{"compound": "Ti₄SnC₂As", "space_group": "No. 187", "method": "r²SCAN", "average Ti Bader charge [e]": 1.55, "average Sn Bader charge [e]": -0.88, "average C Bader charge [e]": -2.06, "average As Bader charge [e]": -1.19}
{"compound": "WMo3Se8", "space_group": "P-6m2", "method": "r2SCAN and r2SCAN+rVV10", "remark": "signs depend on the cell's orientation", "electronic contribution to the Pockels coefficient r22 [pm/V]": 0.10}
{"compound": "strontium metavanadate (SrV₂O₆)", "space_group": "No. 15", "system": "electron carriers", "method": "r2SCAN with spin–orbit coupling", "max. power factor/τ (T = 300 K) [×10¹⁰ W/(m K² s)]": 14, "max. power factor/τ (T = 600 K) [×10¹⁰ W/(m K² s)]": 25, "max. power factor/τ (T = 900 K) [×10¹⁰ W/(m K² s)]": 25}
{"compound": "Li4MnCr3O8", "space_group": "C2/m", "method": "r2SCAN+U", "DOS effective mass m_d* of the conduction band [m_0]": 8.5, "N_C (300 K) [cm^-3]": 6.2e+20, "energy offset of the next same-spin conduction band [eV]": 1.48, "effective hole mass [m_0]": 10, "m_h* (DOS) [m_0]": 13, "N_v at 300 K [cm^-3]": 1.2e+21}
{"compound": "C-type aluminium metaphosphate", "space_group": "No. 9", "method": "HSE", "calculated E_g (direct) [eV]": 8.01, "calculated electronic band gap E_g with SOC included [eV]": 7.99}
{"compound": "BaSrW₂O₈", "space_group": "No. 82", "method": "r2SCAN+rVV10", "calculated bandgap energy [eV]": 5.01}
{"compound": "Sr₆Si₂NCl", "space_group": "No. 225", "method": "r2SCAN+rVV10", "cell volume per atom [A^3/atom]": 29.7}
{"compound": "K₃PtP₂", "space_group": "No. 15", "method": "r2SCAN+rVV10", "R at λ = 450 nm [%]": 25, "R at λ = 550 nm [%]": 26, "R at λ = 633 nm [%]": 26, "R at λ = 650 nm [%]": 26}